Calculations on Th$_2$Ge (space group No. 140) with r2SCAN yield a color coordinate L* of 84, a CIE 1976 a* coordinate of 0.00, a yellowness (b*) of 0.00 and a CIELAB chroma C* of 0.00.
With r2SCAN, we obtain for V3MoRu (space group C2/m) a Fermi-level density of states of 0.55 per eV per atom.
With r2SCAN, we obtain for CaBiRhO$_6$ (space group No. 163) a mean Rh spin magnetic moment including the spin polarization it induces of 1.97 μB.
With r2SCAN, we obtain for YPt$_7$Bi$_2$P$_2$ (space group No. 139) a total DOS at the Fermi energy calculated with SOC of 0.29 per eV per atom.